First-principles data

r2SCAN+rVV10 gives AIS (space group No. 31) a plasma frequency of 0.51 eV, a root-mean-square Fermi velocity of 2.61 ×10⁵ m/s, a bulk resistivity × electron mean free path of 579 ×10⁻¹⁶ Ω m², a ħω_p,min of 0.34 eV, a plasma frequency along the direction where it is highest of 0.67 eV and a ρλ product along the best axis of 297 ×10⁻¹⁶ Ω m².

vdW-DF-cx gives Bi2Mo3O12 (space group P21/c) a computed band gap E_g of 2.41 eV. In the lab, Bi2Mo3O12 (P21/c) shows a band gap of 2.88 eV.

r2SCAN+D3(BJ) predicts that S2Se2SnZr (space group No. 156) (+1.2% isotropic strain within the (0001) plane) has a cell length a of 3.780 Å, a c lattice constant of 11.99 Å, a calculated density of 4.836 g/cm³, an avg. NN distance r_NN of 2.627 Å, a shortest S–X distance (X in the first shell) of 2.574 Å and a longest S bond length in the first coordination shell of 2.609 Å.

r2SCAN with HSE06 band edges gives a Ho_{Sr} center in aragonite-type strontium carbonate (defect formation energy minimized over growth conditions) an energy of formation for net charge +1 with the electron chemical potential at the VBM of -2.60 eV, an energy of formation for net charge 0 with the electron chemical potential at the VBM of 2.69 eV and an energy of formation for net charge -1 with the electron chemical potential at the VBM of 6.44 eV.

r2SCAN+rVV10 with HSE06 band edges gives a Ni_{In} center in indium(III) phosphide (defect formation energy minimized over growth conditions) an energy of formation for net charge 0 with the electron chemical potential at the VBM of 2.05 eV, an energy of formation for net charge -1 with the electron chemical potential at the VBM of 2.60 eV, an energy of formation for net charge -2 with the electron chemical potential at the VBM of 4.04 eV and an energy of formation for net charge -3 with the electron chemical potential at the VBM of 6.00 eV.

r2SCAN shifted to the HSE06 gap predicts that BiO2 (space group Pmc21) has a refractive index n_a at 589 nm of 2.63, a b-axis refractive index at 589 nm of 2.84 and a refractive index along the c axis at 589 nm of 3.04.

DFT-r2SCAN predicts that potassium beryllium fluoroborate (space group No. 155) has an average on-site force constant of K of 33 N/m, an average on-site force constant of Be of 296 N/m, an average on-site force constant of B of 691 N/m, an average on-site force constant of O of 425 N/m and an average on-site force constant of F of 128 N/m.

DFT-r2SCAN predicts that Ni3Pt4Zn2 (space group No. 12) has a g(E_F) of 0.55 per eV per atom.

DFT-r2SCAN predicts that MoNb6Rh (space group No. 200) has a plasma frequency of 3.93 eV, a root-mean-square Fermi velocity of 3.61 ×10⁵ m/s and a bulk resistivity × electron mean free path of 12.3 ×10⁻¹⁶ Ω m².

DFT-r2SCAN gives Ca3NaO6Sb (space group No. 167) a ΔE_hull of 0.0 meV/atom, a cohesive energy of 5.06 eV atom⁻¹, a calculated density of 4.20 g/cm³ and a ΔE_f with SOC of -2.607 eV atom⁻¹.

HSE06 + SOC predicts that the interface of InAlP (In fraction 0.875) with InAsP (P fraction 0.9375), (110) orientation, at the in-plane lattice constant of InP has a conduction band step from the first layer to the second layer of -0.148 eV, a valence band step from the second layer to the first layer of -0.076 eV, a computed E_g(first layer) of 1.537 eV and a computed E_g(second layer) of 1.313 eV.

r2SCAN+rVV10 gives As3K3Lu2 (space group No. 11) an average Bader charge of K of 0.78 e, an average Bader charge of Lu of 1.64 e and an average Bader charge of As of -1.87 e.